DFT results

Crystal, Space group, System, Theory, Remark, Result
C2H6N2O, P21/c, -, r2SCAN+rVV10, -, electron DOS mass mde 1.0 m_0; effective density of states in the conduction band at 300 K 2.5e+19 cm^-3; spacing of the two lowest CBs 0.19 eV; hole mass 4.4 m_0; hole density-of-states effective mass 5.3 m_0; effective valence band density of states (300 K) 3e+20 cm^-3
tetragonal MgBa2Si2O7, "P-421m, tetragonal", Si-on-Mg antisite (Si_Mg), DFT-HSE06, further charges may be stable, ε(+2/0) − Ev 4.75 eV; Ec − ε(+2/0) 1.52 eV
trigonal Sr2BaAs2, "P-3m1, trigonal", O replacing As (O_As), r2SCAN+rVV10 with HSE06 band edges, -, emission linewidth at 300 K for hole capture by the 0 charge state 0.40 eV
La2YInC, P4/mmm, -, DFT-r2SCAN, -, atomic volume 27.4 Å³/atom
inverse perovskite Sr3GeO, "Pnma, orthorhombic", (001) face, DFT-r2SCAN, perhaps lowered by a distortion, surface energy σ 0.64 J/m^2
cubic CuFr2F6, "Fm-3m, cubic", -, r2SCAN+rVV10, -, spin polarization ratio near the Fermi energy 99.60 %; maximum spin magnetic moment on a single atom 0.623 μ_B
trigonal ordered Cd0.2Zn0.8Te, "P3m1, trigonal", n-type carriers, r2SCAN+SOC, -, peak thermoelectric power factor per relaxation time at 600 K 12 ×10¹⁰ W/(m K² s); peak thermoelectric power factor per relaxation time at 900 K 36 ×10¹⁰ W/(m K² s)
tetragonal Au4Rb6F, "P4/mnc, tetragonal", -, DFT-r2SCAN, -, EFG tensor eigenvalue Vzz for F -0.87 ×10²¹ V/m²; electric field gradient asymmetry η at the fluorine nucleus 0.00
tetragonal ordered LaPt2In0.5Ga1.5, "P-4m2, tetragonal", -, DFT-r2SCAN, -, lightness (L*) 77; a* coordinate in CIELAB color space 1; CIELAB yellow-blue coordinate b* 10; chroma C* 10
RbCdAsBr3Cl3, P1, -, PBE0+SOC, -, calculated minimum direct energy gap 4.699 eV
orthorhombic AlMgSr3, "Cmcm, orthorhombic", -, DFT-r2SCAN, -, mean Bader atomic volume of strontium 27.9 Å³; mean Bader atomic volume of magnesium 47.8 Å³; mean Bader atomic volume of aluminum 57.2 Å³
hexagonal Mn2Te3, "P63/mcm, hexagonal", -, DFT-PBEsol, -, electronic density of states near the Fermi level (within about 0.2 eV) 0.798 states/eV per atom; spin polarization ratio near the Fermi energy -8.43 %; modulus of rigidity (Hill average) 33.88 GPa; isotropic Young's modulus in the Voigt–Reuss–Hill (VRH) scheme 79.01 GPa; elastic modulus C11 78.10 GPa; elastic modulus C12 16.49 GPa
triclinic NbI5, "P-1, triclinic", -, r2SCAN0, -, calculated Eg^dir 2.51 eV
cubic V4ZnS8, "F-43m, cubic", -, DFT-r2SCAN, -, ΔHf -1.14 eV atom⁻¹
triclinic ordered Hf0.875Zr0.125O2, "P-1, triclinic", native Zr interstitial (Zr_i), r2SCAN with HSE06 band edges, further charges may be stable, ε(+1/0) − Ev 4.38 eV; donor ionization energy (+1/0) 1.21 eV
CaGe2O5, P-1, -, DFT-r2SCAN, -, wavenumber of the lowest-lying optical phonon at the Brillouin zone centre (negative if imaginary) 103.2 cm^-1